[r2SCAN+rVV10] Cm2SnI2 (space group P-3m1, no. 164): formation enthalpy = -1.16 eV per atom
[r²SCAN] perovskite dysprosium orthogallate: formation enthalpy = -3.03 eV per atom
[DFT-LDA] KBaSeCl (space group P4/mmm, no. 123): formation enthalpy = -2.05 eV per atom
[AM05+SOC] copper selenophosphate (space group P-43m, no. 215) (remark: doubtful: it includes the strain energy of another functional's geometry): formation enthalpy = -0.11 eV per atom
[DFT-LDA] V3GeN (space group Cmcm, no. 63) (remark: doubtful: it includes the strain energy of another functional's geometry): formation enthalpy = -0.95 eV per atom
[r²SCAN] PbAc3Ga5O14 (space group P321, no. 150): formation enthalpy = -2.54 eV per atom
[GGA-PBEsol] PbZr3 (space group I4/mmm): formation enthalpy = -0.21 eV per atom
[DFT-LDA] In4PAsSb2 (space group Pmm2, no. 25) (remark: doubtful: it includes the strain energy of another functional's geometry): formation enthalpy = -0.11 eV per atom
[GGA-PBEsol] Y5Ga3Ge (space group Cm): formation enthalpy = -0.70 eV per atom
[r²SCAN] Sr3Co2Ni4P6 (space group Immm, no. 71): formation enthalpy = -0.85 eV per atom
[r²SCAN] LiAgSn2F10·2H2O (space group P1, no. 1): formation enthalpy = -2.11 eV per atom
[SevenNet-l3i5 (machine-learned potential)] La2PtGa (space group Amm2, no. 38): formation enthalpy = -0.89 eV per atom
[r²SCAN] MoCoRh2 (space group Cmcm, no. 63): formation enthalpy = -0.15 eV per atom
[r2SCAN+rVV10] SrRh4Sb2 (space group I4/mcm, no. 140): formation enthalpy = -0.44 eV per atom
[r²SCAN] CsTiON (space group Pbca, no. 61): formation enthalpy = -1.99 eV per atom
[GGA-PBEsol] CsAgRuBrCl5 (space group P1): formation enthalpy = -0.86 eV per atom
[HSE] ordered MgIn0.8Al0.2 (space group P4/mmm, no. 123) (remark: doubtful: it includes the strain energy of another functional's geometry): formation enthalpy = -0.09 eV per atom
[HSE] Nb2Ru (space group I4/mmm, no. 139): formation enthalpy = -0.32 eV per atom
[r²SCAN] ErS2 (space group P4/nmm, no. 129): formation enthalpy = -1.91 eV per atom
[r²SCAN] Ba3Sn8Bi (space group P3m1, no. 156): formation enthalpy = -0.39 eV per atom
[r²SCAN] Y2C (space group Fd-3m): formation enthalpy = -0.40 eV per atom
[r²SCAN] RuIrGa2 (space group P4/mmm): formation enthalpy = -0.43 eV per atom
[r2SCAN+rVV10] Ba6N3HCl2 (space group P-3m1): formation enthalpy = -1.35 eV per atom
[DFT-LDA] MgHg2ZnTe4 (space group R3m, no. 160): formation enthalpy = -0.36 eV per atom